Compound, Space group, Case, Theory, Remark, Result
Ni5Pt3(221), "Cmmm, No. 65", "outermost layer Ni5Pt3, subsurface Ni5Pt3", r2SCAN, -, surface energy 1.78 J/m2
half-Heusler PtSnTi, -, -, a fit to the RPA's screening (on r2SCAN's bands), -, inverse range of the screening 1.38 Å⁻¹
AgCs2F6Ir, "Fm-3m, No. 225", -, r2SCAN + SOC, -, valence split off energy 0.75 eV; valence spin splitting 0.00 meV; valence spin splitting coefficient α 0.00 eV Å; conduction spin splitting 0.00 meV; conduction spin splitting coefficient α 0.00 eV Å
BiMg2O6Y, "R3, No. 146", -, r2SCAN, -, electron effective mass 0.60 m_e
In7PbSn, "P312, No. 149", -, r2SCAN+SOC, -, density of states within about 0.4 eV of the Fermi level 0.445 states/eV per atom; energy of mixing from In7Sn2 and In7Pb2 in the P-31m structure 2.061 meV/atom
O3-NaS2Ti, "R-3m, No. 166", -, r2SCAN, -, states at the Fermi level 0.26 per eV per atom
Ni3Pt, "Cmcm, No. 63", -, r2SCAN, "metallic, and in good metals electrons carry most of the heat", bulk over shear modulus 3.05; longitudinal sound speed 4.88 km/s; transverse sound speed 2.33 km/s; mean sound speed 2.62 km/s; Debye temperature 341 K; minimum lattice thermal conductivity 1.0 W/(m K)
BiCl6In2K, "R3, No. 146", -, r2SCAN+rVV10 shifted to the HSE06 gap, -, onset of direct absorption at 1 per μm 3.65 eV; computed onset above band gap 0.17 eV; onset of direct absorption at 10 per μm 4.32 eV; direct absorption at 589 nm 0.00 per μm; efficiency of an ideal solar cell 0.5 μm thick by direct absorption 0.8 %
OZr3, "R-3c, No. 167", -, r2SCAN, -, density 6.68 g/cm³; energy above competing phases -13 meV/atom; cohesive energy 6.50 eV/atom; states at Fermi level 0.34 per eV per atom
Ni5ScZn7, "Imm2, No. 44", -, r2SCAN, -, plasma frequency 4.49 eV; rms Fermi velocity 4.77 ×10⁵ m/s; resistivity times mean free path 12.6 ×10⁻¹⁶ Ω m²; lowest plasma frequency 3.23 eV; highest plasma frequency 5.81 eV; resistivity times mean free path along best axis 8.23 ×10⁻¹⁶ Ω m²
Sm2Tc2O7, Fd-3m, -, r2SCAN, -, vibrational free energy (50 K) 63 meV/atom; vibrational free energy (100 K) 61 meV/atom; vibrational free energy (200 K) 52 meV/atom; vibrational free energy (298 K) 34 meV/atom; vibrational free energy (600 K) -55 meV/atom; vibrational free energy (1000 K) -230 meV/atom
AlClS, "P3m1, No. 156", -, revPBE0, -, computed smallest direct gap 6.006 eV